Calculated properties

When ZrNb2C2 in Immm is calculated with DFT-LDA, the mean density of states in a window of roughly ±0.2 eV centred on EF is 0.315 states/eV per atom. We ran rSCAN on niobium monosulfide in P-6m2 ((0001)-plane biaxial strain: +2.25%, cell clamped out of plane) and found that its mean density of states in a window of roughly ±0.2 eV centred on EF is 0.661 states/eV per atom and its ⟨vF⟩ is 5.316 10⁵ m/s. We ran MS-PBEl on LuMgSn2 in P4/nmm and found that its mean density of states in a window of roughly ±0.2 eV centred on EF is 0.493 states/eV per atom. We ran BEEF-vdW on Pt2SiGe2 in Cm and found that its mean density of states in a window of roughly ±0.2 eV centred on EF is 0.336 states/eV per atom.